Computed values

r²SCAN gives zinc-blende GaSb in F-43m a B0 of 53 GPa. In the lab, GaSb (F-43m) shows a bulk modulus of 57.4 GPa (single crystal, 302 K, from single-crystal elastic constants).

r²SCAN predicts that Sr4Ag3Au5 in #6 has a maximum ρλ over the transport axes of 27.8 ×10⁻¹⁶ Ω m².

r²SCAN+U+rVV10 predicts that CsMgMnBr5 in #15 has a number of electrons in occupied 5p states per Cs atom of 6.0, an occupied Cs 5p band centre relative to the VBM of -6.35 eV, a number of electrons in occupied 3d states per Mn atom of 5.2, an occupied Mn 3d band centre relative to the VBM of -2.80 eV, a number of electrons in occupied 4p states per Br atom of 5.7 and an occupied Br 4p band centre relative to the VBM of -1.36 eV.

r²SCAN gives HfCuSiP in #129 a Cu quadrupolar coupling constant CQ (absolute value) of 8.25 MHz, a highest Cu NQR frequency of 4.12 MHz, a Vzz at the Si nucleus of -4.88 ×10²¹ V/m², a Si-site field-gradient asymmetry parameter of 0.00, a Vzz at the P nucleus of 4.15 ×10²¹ V/m² and a P-site field-gradient asymmetry parameter of 0.00.